First-principles data

[r2SCAN] stannite CuZn2InSe4, at 300 K: phonon frequency at which cumulative κ_lat reaches 50% of the total = 34 1/cm, phonon frequency at which cumulative κ_lat reaches 90% of the total = 80 1/cm
[r2SCAN] Ba6Ca (R-3m): incompressibility = 9 GPa